Simulation summary

formula  symmetry  system  method  isotropic part of the surface stress tensor (positive for tension) [N/m]
Na2Cu2ZrS4  C2/m  (001) surface, ending in Na over S  DFT (r2SCAN)  -0.2
marcasite-type RuSb2  Pnnm  (001) surface, ending in RuSb2 over RuSb2  DFT (r2SCAN)  0.9
S3 Sc6 Se2  C2/m  (10-1) facet, top layer S3 Sc6 Se2, then S3 Sc6 Se2  DFT (r2SCAN)  2.0
Nd1 Rh1 Si3  I4mm  (100) facet, top layer Nd1 Rh1 Si3, then Nd1 Rh1 Si3  DFT (r2SCAN)  2.3
Ag1 F6 Ir1  R-3  (10-14) facet, top layer F, then F  DFT (r2SCAN)  0.4
S4 Se1 Sr5  C2/m  (31-2) facet, top layer S4 Se1 Sr5, then S4 Se1 Sr5  r2SCAN+rVV10  0.9
Bi1 In2 S4  Imma  (101) facet, top layer a half layer of In, then In and 4 S  r2SCAN+rVV10  1.5
Ba2Y2O5  C2/m  (001) surface, ending in half a plane of O over Ba  DFT (r2SCAN)  1.2
Ti6Sn2N  P-3m1  (10-10) surface, ending in TiSn over 2 Ti  DFT (r2SCAN)  2.2
Au1 Gd1  Cmcm  (001) facet, top layer Au1 Gd1, then Au1 Gd1  DFT (r2SCAN)  1.1
wurtzite magnesium telluride  -  (11-20) facet, top layer MgTe, then MgTe  r2SCAN+rVV10  0.3
Co3 Ge4  C2/m  (20-1) facet, top layer Ge, then Ge and Co  DFT (r2SCAN)  1.0
Ba2 Bi1 Ga1 P1  P2₁/m  (10-1) facet, top layer Bi, then Ba  r2SCAN+rVV10  -0.1
Ir1 Ni1 O4  I4₁md  (110) facet, top layer 2 O, then NiIr  DFT (r2SCAN)  1.5
YCuSi  P63/mmc  (0001) surface, ending in half a plane of Y over CuSi  DFT (r2SCAN)  0.0
Ni1 Pt1  I4₁/amd  (001) facet, top layer Ni1 Pt1, then Ni1 Pt1  DFT (r2SCAN)  2.5